Simulation summary

When Lu2SiSe (space group R-3m, rhombohedral) is calculated with DFT-PBEsol, the resistivity times mean free path, ρλ (mean over directions) is 34.51 10⁻¹⁶ Ω m², the resistivity times mean free path, ρλ (in the basal plane) is 30.20 10⁻¹⁶ Ω m², the Poisson's ratio (Hill average) is 0.246, the longitudinal speed of sound in a polycrystal is 3.966 km/s, the transverse speed of sound in a polycrystal is 2.301 km/s and the elastic Debye temperature is 271.1 K.
We ran DFT-PBEsol on Sc2NS (space group R3m, rhombohedral) and found that its resistivity times mean free path, ρλ (mean over directions) is 16.11 10⁻¹⁶ Ω m², its resistivity times mean free path, ρλ (in the basal plane) is 12.15 10⁻¹⁶ Ω m², its resistivity times mean free path, ρλ (along c) is 46.24 10⁻¹⁶ Ω m², its Poisson's ratio (Hill average) is 0.215, its longitudinal speed of sound in a polycrystal is 8.458 km/s and its transverse speed of sound in a polycrystal is 5.097 km/s.
When AgNbZr2 (space group P4/mmm, tetragonal) is calculated with DFT-PBEsol, the resistivity times mean free path, ρλ (mean over directions) is 9.221 10⁻¹⁶ Ω m², the resistivity times mean free path, ρλ (in the basal plane) is 8.389 10⁻¹⁶ Ω m², the resistivity times mean free path, ρλ (along c) is 11.50 10⁻¹⁶ Ω m², the Poisson's ratio (Hill average) is 0.366, the longitudinal speed of sound in a polycrystal is 4.537 km/s and the transverse speed of sound in a polycrystal is 2.088 km/s.